* Nb5Ge (P2/m): r²SCAN mean density of states in a window of roughly ±0.4 eV centred on E$_F$ 0.793 states/eV per atom
* amorphous B$_7$Fe$_{64}$Nb$_{10}$Si$_{19}$: r²SCAN (remark: a learned potential made the glass) mass density ρ$_m$ 7.051 g/cm^3, mean number of nearest neighbours 12.2, average bond length 2.572 angstrom, formation energy -0.0675 eV atom⁻¹